Calculated properties

- Cu3AlRh2O6 (space group C2/m): AM05 (remark: doubtful: it includes the strain energy of another functional's geometry) energy of mixing from CuRhO2 and CuAlO2 in the R-3m structure 0.481 meV/atom